- Ca2Sb2O7 [Imma], holes: r2SCAN with spin–orbit coupling maximum power factor per unit relaxation time (PF/τ) at 300 K 14 ×10¹⁰ W/(m K² s), maximum power factor per unit relaxation time (PF/τ) at 600 K 23 ×10¹⁰ W/(m K² s), maximum power factor per unit relaxation time (PF/τ) at 900 K 26 ×10¹⁰ W/(m K² s)
- La3YS6 [R-3], holes: HSE06 with spin–orbit coupling maximum power factor per unit relaxation time (PF/τ) at 300 K 7.3 ×10¹⁰ W/(m K² s)